PET-OMat-S (machine-learned potential) gives SrZn₂AlSi (space group #107) a softest optical mode frequency at q = 0 (negative if unstable) of 80.36 cm^-1.
DFT-LDA predicts that Ga₃NAs₂ (space group #156) has a softest optical mode frequency at q = 0 (negative if unstable) of 52.70 cm^-1.
DFT (PBEsol) gives KBiSTe (space group R3m) a softest optical mode frequency at q = 0 (negative if unstable) of 71.52 cm^-1, an orientationally averaged electronic relative permittivity ε_r,∞ of 10.07 and a n_avg (long-wavelength limit, mean over directions) of 3.174.
DFT (PBEsol) gives Mn2FeCoAl8 (space group I4/mmm) a softest optical mode frequency at q = 0 (negative if unstable) of 146.4 cm^-1.
PET-OMAD-S (machine-learned potential) predicts that YNi2Si2 (space group I4/mmm) (+1% biaxial strain in the (110) plane) has a softest optical mode frequency at q = 0 (negative if unstable) of 131.1 cm^-1.
r²SCAN+rVV10 predicts that HgSnSe (space group #67) (+1% biaxial strain in the (001) plane) has a softest optical mode frequency at q = 0 (negative if unstable) of -58.43 cm^-1.
SG4 predicts that Ti (space group P6/mmm) (+2.4% uniaxial strain along [1-100]) has a softest optical mode frequency at q = 0 (negative if unstable) of 130.4 cm^-1.
r2SCAN meta-GGA gives FeCo₄Zn₃ (space group #123) (remark: doubtful) a softest optical mode frequency at q = 0 (negative if unstable) of 104.0 cm^-1.